trigonal InSiS3 in P-31m, No. 162
functional: r2SCAN meta-GGA
shear modulus: 15 GPa
Young's modulus: 37 GPa